First-principles data

Compound & Space group & Method & Elastic tensor component C$_{44}$ [GPa] & Elastic tensor component C$_{55}$ [GPa] & Elastic tensor component C$_{66}$ [GPa] \\
\hline
CsN$_{2}$H$_{5}$ & No. 62 & DFT-r2SCAN & 6.6 & 7.3 & 3.9 \\